First-principles data

| compound | symmetry | method | remark | mixing enthalpy with respect to Cmcm HfB and Cmcm ZrB [meV atom⁻¹] |
|---|---|---|---|---|
| HfZrB₂ | #38 | optB86b-vdW | doubtful: it includes the strain energy of another functional's geometry | 3.292 |